[HSE] trigonal Hf1 Te6 Ti1 V1 in P3m1: calculated bandgap = 0.00 eV
[GGA-PBEsol] thortveitite-type manganese pyrophosphate: calculated bandgap = 1.65 eV